| formula | space group | method | remark | result |
|---|---|---|---|---|
| TiPtS3Te | P3m1 | BEEF-vdW | - | unit cell volume 139.0 Å³; number of formula units Z 1 |
| MoW₂NbC₄ | Pmm2 | PBEsol | - | unit cell volume (Z = 1) 84.09 Å³; volume per atom 10.51 Å³ |
| SrSnO₃ (strontium stannate) | Cmcm | AM05 | - | unit cell volume (20 atoms) 265.9 Å³; volume per atom 13.30 Å³ |
| K4ZnSeS2 | P-1 | HSE06 | - | unit cell volume (Z = 2) 468.0 Å³ |
| LiTlRuH₆ | P312 | PET-OMat-S (machine-learned potential) | - | unit cell volume 96.09 Å³; number of formula units Z 1 |
| Ba₃ThF₁₀ | Cmcm | r2SCAN | - | unit cell volume (Z = 4) 961.5 Å³ |
| Sb2CuTe4 | P3m1 | LDA | - | unit cell volume 203.9 Å³; number of atoms in the cell 7 |
| InN | F-43m | PBE | - | unit cell volume 128.9 Å³; number of atoms in the cell 8 |
| PbCd₄S₅ | I4/mmm | r2SCAN | - | unit cell volume 432.7 Å³; number of formula units Z 2 |
| Na₂LiCuF₆ | Fm-3m | r2SCAN | - | unit cell volume (40 atoms) 442.0 Å³ |
| Rb₂CaBe₂Se₄ | C2/m | r2SCAN+rVV10 | - | unit cell volume (Z = 2) 456.1 Å³; volume per atom 25.34 Å³ |
| Li₂SmScFe₂H₁₂ | I-42d | r2SCAN | - | unit cell volume (72 atoms) 558.0 Å³ |
| SnAsPS | Pmn2₁ | r2SCAN+rVV10 | - | unit cell volume (8 atoms) 184.0 Å³ |
| K₂MnS₂ | Ibam | r2SCAN | - | unit cell volume (20 atoms) 545.5 Å³ |
| alpha-quartz beryllium fluoride | - | r2SCAN | doubtful | unit cell volume 97.00 Å³; number of formula units Z 3 |
| Tl₃NbS₄ | I-43m | r2SCAN+rVV10 | - | unit cell volume (Z = 2) 445.6 Å³ |